Computed values

Compound	Space group	System	Theory	Remark	Result
zinc-blende InP	-	complex of C replacing P and an In vacancy (CP–VIn)	HSE06	C_P–v_In(+1) can rearrange into a lower defect; C_P–v_In can rearrange into a lower defect	net magnetic moment of the defect with charge +1 1 μB
CuMn2InSe4	I-42m	-	r2SCAN+rVV10	-	Cu–Se nearest-neighbor distance 2.41 angstrom; Mn–Se nearest-neighbor distance 2.51 angstrom; In–Se nearest-neighbor distance 2.60 angstrom